{"formula": "ordered Ga0.2Al0.8Sb", "sg": "Imm2", "xc": "r2SCAN+rVV10", "volume per atom [Å³ per atom]": 29}